DFT results

When Mo2Y2O7 (I41/a) is calculated with r2SCAN+U, the percent expansion of the a axis for 1% volume expansion is 0.33 and the percent c-axis strain at 1% volumetric strain is 0.34.
We ran r2SCAN+U on trirutile WV2O6 and found that its percent expansion of the a axis for 1% volume expansion is 0.34 and its percent c-axis strain at 1% volumetric strain is 0.32.
When TiCrF6 (P-1) is calculated with r2SCAN+U, the percent expansion of the a axis for 1% volume expansion is 0.53, the percent change in lattice parameter b per 1% change in volume is 0.54 and the percent c-axis strain at 1% volumetric strain is 0.10.
When La3YO6 (R-3) is calculated with DFT (r2SCAN), the percent expansion of the a axis for 1% volume expansion is 0.29 and the percent c-axis strain at 1% volumetric strain is 0.42.